hexagonal platinum silicide (PtSi) in P63/mmc; OFR2; electronic density of states near the Fermi level (within about 0.2 eV) 0.349 states/eV per atom; mean magnitude of the group velocity on the Fermi surface 8.840 10⁵ m/s
orthorhombic Ni3Au3Co in Imm2; PBEsol; electronic density of states near the Fermi level (within about 0.2 eV) 1.109 states/eV per atom; near-EF spin polarization -57.79 %; max. atomic spin moment ms 1.823 Bohr magnetons
rhombohedral SnAu5 in R32, ε_[0001] = -0.75%, uniaxial; PBEsol; electronic density of states near the Fermi level (within about 0.2 eV) 0.280 states/eV per atom
trigonal CeAg2N2 in P-3m1, (0001) biaxial strain, ε∥ = +2.4%, ε⊥ = 0; PBEsol; electronic density of states near the Fermi level (within about 0.2 eV) 0.157 states/eV per atom; strain energy 16.09 meV atom⁻¹; direction-averaged in-plane stress σip (positive for tension) 7.341 GPa
tetragonal ordered Zr0.6Ti0.4N in I4/mmm, (110) face, 8.9 Å slab; PBEsol; electronic density of states near the Fermi level (within about 0.2 eV) 0.437 states/eV per atom
trigonal MoHfSi2C4 in P3m1; LDA; electronic density of states near the Fermi level (within about 0.2 eV) 0.307 states/eV per atom
CaTiIr2Ge in I-4m2, (100) surface, 4.0 Å film; r2SCAN+D3(BJ)+SOC; electronic density of states near the Fermi level (within about 0.2 eV) 0.829 states/eV per atom
tetragonal Al5Ni2Nb in I4/mmm; PBEsol; electronic density of states near the Fermi level (within about 0.2 eV) 0.296 states/eV per atom; Voigt–Reuss–Hill shear modulus 92.19 GPa; Hill-averaged Young's modulus 228.3 GPa; elastic stiffness constant C11 265.6 GPa; elastic stiffness constant C12 69.02 GPa; elastic stiffness constant C13 100.7 GPa